Simulation summary

1. MnHgCl2 (C2/m), +1.6% biaxial strain in the (010) plane: SevenNet-0 (machine-learned potential) (remark: doubtful: it relaxed to a cell whose proportions differ from the given one's by over 8%) highest Gamma-point phonon wavenumber of the calculated cell 234.4 cm^-1, energy difference ΔE with respect to the unstrained lattice 0.906 meV per atom, avg. in-plane stress (+ = tension) 0.275 GPa
2. Ca2PdCu2 (Immm): r2SCAN bulk elastic modulus 64 GPa
3. Si2CGe (Pmn21), +2.4% uniaxial strain along [010], other dimensions held: HSE06 electronic density of states near the Fermi level (within about 0.2 eV) 0.142 states/eV per atom
4. Hf3Pd (P4/mmm): optPBE-vdW atomic volume 20.2 Å3/atom
5. EuMg2OsH8 (P-3m1): HSE06 theoretical band gap E_g 2.11 eV
6. Ag3In2GaO6 (C2/m): PET-OMAD-S (machine-learned potential) atomic volume 13.7 Å3/atom
7. Sn2GeSi (I-42d): r2SCAN maximum longitudinal piezoelectric stress coefficient 0.03 C/m2, longitudinal piezoelectric d constant maximised over direction 0.3 pC/N, largest shear piezoelectric modulus d 0.6 pC/N, abs(d_h) 0.0 pC/N, maximum g_33 over all directions 2.1 mV m/N, largest squared thickness coupling factor 0.0 %
8. Y2AgP2O (C2/m), electrons: HSE06 with spin–orbit coupling maximum S²σ/τ at 300 K 8.1 ×10¹⁰ W/(m K² s), maximum S²σ/τ at 600 K 16 ×10¹⁰ W/(m K² s), maximum S²σ/τ at 900 K 23 ×10¹⁰ W/(m K² s)
9. Hf3AuC (Cmcm): r2SCAN unscreened Drude plasma energy 3.08 eV, lowest principal unscreened plasma frequency 2.09 eV, first (lowest) plasmon energy 16.10 eV, localised surface plasmon Q factor (−ε_1/ε_2) for 633 nm light 0.08, solar absorptance α_s (opaque) 47 %, visible transmittance T_vis at a film thickness of 10 nm 31 %
10. AgGaSe2O8 (C2/m), -2% biaxial strain in the (001) plane: r2SCAN+D3(BJ)-ATM energy difference ΔE with respect to the unstrained lattice 4.987 meV per atom, avg. in-plane stress (+ = tension) -3.124 GPa
11. CaBi2O6 (P4_2/mnm), conduction electrons: HSE06 with spin–orbit coupling S at carrier concentration 1e+18 cm⁻³ and T = 900 K -468 uV/K, S at carrier concentration 1e+19 cm⁻³ and T = 900 K -280 uV/K, S at carrier concentration 1e+20 cm⁻³ and T = 900 K -115 uV/K
12. C5H6AgClN4O6 (P-1): r2SCAN+rVV10 O–H nearest-neighbor distance 0.97 Å, C–H nearest-neighbor distance 1.08 Å, C–O nearest-neighbor distance 1.30 Å, C–N nearest-neighbor distance 1.32 Å, O–Cl nearest-neighbor distance 1.45 Å, Ag–N nearest-neighbor distance 2.14 Å
13. Sm2O2(CN2) (P-3m1), native N interstitial: r2SCAN with HSE06 band edges (remark: further charges may be stable) number of unpaired electrons in the -3 charge state 0.00
14. Ca2PdAl6 (P-3m1): r2SCAN Ca-3d N(E_F) per eV per Ca atom 0.41, Pd-4d N(E_F) per eV per Pd atom 0.24, Al-3p N(E_F) per eV per Al atom 0.30
15. FePdPtAu (P4mm): r2SCAN EFG V_zz (Fe) -0.42 ×10²¹ V/m², (V_xx − V_yy)/V_zz at the Fe site 0.00, EFG V_zz (Pd) 0.43 ×10²¹ V/m², (V_xx − V_yy)/V_zz at the Pd site 0.00, Pd quadrupolar coupling constant C_Q (absolute value) 6.84 MHz, maximum palladium nuclear quadrupole resonance (NQR) frequency 2.05 MHz
16. KAuTe (P6_3/mmc), hole-type charge carriers: r2SCAN with spin–orbit coupling (remark: The undoped crystal's own electrons and holes change the coefficient by 10 μV/K or more up to 10²⁰ per cm³ at 300 K, up to 10²⁰ at 600 K and up to 10²⁰ at 900 K, and the second set's often at heavier doping and lower temperature too. Those values, of which some even have their sign reversed, hang on the overlap, and on giving electrons and holes the same relaxation time. r2SCAN can close a real gap) S at carrier concentration 1e+18 cm⁻³ and T = 300 K -49 uV/K, S at carrier concentration 1e+19 cm⁻³ and T = 300 K -33 uV/K, S at carrier concentration 1e+20 cm⁻³ and T = 300 K 67 uV/K, S at carrier concentration 1e+21 cm⁻³ and T = 300 K 29 uV/K